Computed values

r2SCAN+rVV10 gives Ba2Zn3As2O2 [I4/mmm] a unit cell volume of 340.2 Å³ and a number of formula units Z of 2.